Task: estimate the HISS result for SrSiP2 [I-42d].
Answer: calculated bandgap 2.33 eV

As measured, unstrained Fe3Al (Fm-3m) has a band gap of 0 eV (metallic, no gap).
Q: What does HISS give for D03-ordered triiron aluminide (-3.6% [111] uniaxial strain, lateral dimensions fixed)?
A: The calculated bandgap is 0.00 eV.

Experimentally, Ni2Si (Pnma) has a band gap of 0 eV (metallic, no gap).
Q: What does HSE06 hybrid DFT give for dinickel silicide [P4/nmm]?
A: The calculated bandgap is 0.00 eV.

Task: estimate the HSE06 hybrid DFT result for CaCoTeO<sub>6</sub> [C2].
Answer: calculated bandgap 2.87 eV

Q: What does r2SCAN meta-GGA give for Sr<sub>6</sub>Zn<sub>2</sub>In [Immm]?
A: The calculated bandgap is 0.00 eV.

Q: What does HSE06 hybrid DFT give for bismuth vanadate [C2]?
A: The calculated bandgap is 4.27 eV.

Q: What does r2SCAN+D3(BJ) give for Ti<sub>2</sub>SnS<sub>5</sub>Te [P1] (remark: doubtful: the gap is so narrow that the bands may be crossed or inverted)?
A: The calculated bandgap is 0.07 eV.

Task: estimate the HSE06 hybrid DFT result for C<sub>4</sub>H<sub>9</sub>Br<sub>3</sub>FMnN [P2<sub>1</sub>].
Answer: calculated bandgap 5.05 eV

Task: estimate the DFT (PBEsol) result for FrNaCuPo<sub>2</sub> [I-4m2].
Answer: calculated bandgap 0.00 eV

Task: estimate the evGW0@PBEsol result for Hf3ZrS8 [Pm].
Answer: calculated bandgap 1.94 eV

Q: What does r2SCAN+D4 give for Bi(OH)2F [Pmmn]?
A: The calculated bandgap is 2.29 eV.

In the lab, unstrained CdTeMoO6 (tetragonal, P-421m) shows a band gap of 3.59 eV.
Q: What does r2SCANh give for CdTeMoO6 [P21212] (on the lattice of CoTeMoO6)?
A: The calculated bandgap is 3.88 eV.